Within DFT-r2SCAN, Al₄BaSb₂O₁₂ in I4/m, No. 87 (T/K = 300) is found to have an a-axis lattice thermal conductivity of a single 100 nm grain of 4.4 W/mK, a phonon thermal conductivity in the b direction inside one 100 nm grain of 4.4 W/mK and a phonon thermal conductivity in the c direction inside one 100 nm grain of 6.6 W/mK.
the interface of AgTaO₃ with NaTaO₃ (substrate: AgTaO₃(001)) was studied in a dielectric-dependent hybrid with spin–orbit coupling (remark: this method failed a lab check: barrier for electrons), where its E_c(NaTaO₃) - E_c(AgTaO₃) equals 0.210 eV.
NbSO in Pm, No. 6 was studied in DFT (LDA) (remark: doubtful: it includes the strain energy of another functional's geometry), where its NbO₂–NbS₂ mixing energy (R3m endmembers as reference) equals 4.050 meV/atom.
CoTa₅ in Cmmm, No. 65 was studied in DFT-r2SCAN, where its N(E_F) with SOC equals 0.91 per eV per atom and its E_coh (SOC) equals 7.03 eV per atom.
Within DFT (LDA), Mn₄TiNb in F4̄3m, No. 216 is found to have a magnetic moment of 0.00 Bohr magnetons per atom.
Hg2GeTe4 in I-4 was studied in HSEsol, where its min. optical phonon freq. at Γ (imag. as negative) equals 35.94 1/cm.
Within r2SCAN+rVV10, NbOF₃ (niobium oxytrifluoride) in P4₂/mnm, No. 136 is found to have a ΔE_hull of 64 meV/atom, a cohesive energy of the solid of 5.68 eV per atom and a crystal density of 4.20 g/cm³.
Within DFT-HSE06, a Hᵢ center in InGeSe in R3̄m, No. 166 is found to have a (+/-) charge transition level above the VBM of 0.57 eV and a (+/-) charge transition level below the CBM of 0.18 eV.